Calculated properties

Crystal & Symmetry & Method & Result \\
\hline
Y6PdP2Se3 & C2/m & r2SCAN & bare conduction-electron plasma energy Ep 2.61 eV; minimum Drude plasma frequency over polarization directions 2.15 eV; lowest-energy plasmon 16.01 eV; solar absorptance αs (opaque) 57 %; visible light transmittance of a 10 nm film 64 %; hyperbolic bandwidth 0.00 eV \\
VCo2Ga3 & P4/mmm & r2SCAN & bare conduction-electron plasma energy Ep 2.83 eV; minimum Drude plasma frequency over polarization directions 2.21 eV; lowest-energy plasmon 17.45 eV; plasmonic quality factor −ε1/ε2 at 633 nm 0.17; solar absorptance αs (opaque) 43 %; visible light transmittance of a 10 nm film 23 % \\